We ran r2SCAN+rVV10 with HSE06 band edges on hexagonal ZnO(10-10) with a hexagonal Li3P(10-11) overlayer and found that its valence band lineup (Li3P measured from ZnO) is 2.08 eV and its conduction band lineup (Li3P measured from ZnO) is 0.84 eV.

When MoSi2(001) film on Si(110) substrate, Pt on the Mo site at the interface (1.59×10¹⁴ cm⁻²) is calculated with r2SCAN meta-GGA (remark: the contact is strongly strained; a lone dopant may differ; an idealized interface; this method failed its lab check), the energy to transfer the dopant from the MoSi2 interior to the interface is -1.33 eV.

When Au2SnZn (Pmmn) is calculated with r2SCAN meta-GGA, the density of states at the Fermi level with spin-orbit coupling is 0.33 per eV per atom.

We ran r2SCAN+rVV10 on CrAsTe4 (P2/m) and found that its D_calc is 6.55 g cm⁻³.